Simulation summary

Within LAK, rhombohedral FeBi2ScO6 (R-3) (remark: another spin order may be lower) is found to have a total magnetic moment per formula unit of 4.99 μB.
Within r²SCAN+rVV10, NbVTe4 (P2/m) is found to have a net moment m per formula unit of 0.00 Bohr magnetons.
triclinic RhSbF8 (P-1) was studied in r²SCAN+rVV10, where its total magnetic moment per formula unit equals 0.00 μB.
monoclinic Pb2Be2AsP3 (C2) was studied in r²SCAN+rVV10, where its total spin moment equals 0.00 μB/formula unit.